Computed values

[r²SCAN] Zn₄MnS₅ [P3m1, no. 156]: shortest Zn–S distance = 2.34 Å, shortest Mn–S distance = 2.38 Å
[r²SCAN] KHoP₄O₁₂ [C2/c, no. 15]: B_0 = 40 GPa
[r²SCAN] CaAg₄Bi [F-43m, no. 216]: E_f = -0.2 eV atom⁻¹
[PBEsol] Sc₄GaN₅ [R-3m, no. 166] (remark: doubtful: the gap is so narrow that the bands may be inverted): directionally averaged hole effective mass (harmonic mean) = 0.640 m₀
[AM05] Ir₃AgCu₂Al₂ [Pmmm, no. 47] (remark: doubtful: it includes the strain energy of another functional's geometry): E_f = -0.3 eV atom⁻¹
[r2SCAN+rVV10] C₁₄H₁₃BrO₄ [P-1, no. 2]: theoretical energy band gap = 3.2 eV
[r²SCAN] Zr₂PdAu₃Al₂ [P3m1, no. 156]: optical absorption per unit volume of a small spherical particle in water between 400 and 700 nm = 11 μm²/μm³, optical absorption per unit volume of a small spherical particle in water between 700 and 1350 nm = 5.9 μm²/μm³
[r²SCAN] γ-Nb₄N₃: B_0 = 301 GPa
[r²SCAN] AlB₂N₃ [I-4m2, no. 119], at 6 GPa: minimum optical phonon frequency ω_min at the Γ point (imaginary modes negative) = 345.4 cm^-1, average κ_L at 300 K = 211.0 W m⁻¹ K⁻¹, κ_ph(300 K) perpendicular to the c axis = 243.3 W m⁻¹ K⁻¹, orientation-averaged phonon thermal conductivity at 300 K for isotopically pure material = 227.5 W m⁻¹ K⁻¹
[r²SCAN] Ta₂MoN [P2₁/c, no. 14]: volume = 14 Å³/atom
[HSE06+SOC] Cd3BeTe4 [I-42m]: intrinsic conductivity normalised by the relaxation time τ at 900 K = 5.2e-05 ×10¹⁸ per Ω m s
[r2SCAN+rVV10] P-6c2 BaTiSi3O9(0001) on I41/amd ZrSiO4(100): shortest interatomic distance across the interface = 1.64 Å
[r²SCAN] HfAu6Zn6 [P6/mmm] (remark: metallic, and in good metals electrons carry most of the heat): Pugh ratio (K/G) = 3.10, longitudinal sound velocity = 3.50 km s⁻¹, shear sound velocity = 1.66 km s⁻¹, v_m = 1.87 km s⁻¹, θ_D = 221 K, minimum lattice thermal conductivity = 0.60 W m⁻¹ K⁻¹
[r2SCAN+rVV10] R-3m NiCl2(0001) on P63/mmc WSe2(0001): interface separation energy = 0.315 J/m², shortest interatomic distance across the interface = 3.75 Å, interface dipole = 0.000453 eV
[PBEsol] ScZrSnC [P63mc]: minimum optical phonon frequency ω_min at the Γ point (imaginary modes negative) = 62.02 cm^-1, phonon contribution to the basal-plane electrical resistivity at 300 K = 10.46 uOhm cm, ρ_c (phonon-limited, 300 K) = 149.5 uOhm cm, dimensionless electron–phonon coupling λ_el-ph = 0.178, electronic mean free path at T = 300 K = 14.78 nm
[r²SCAN] Ta₇Cr [R-3m, no. 166]: volume = 18 Å³/atom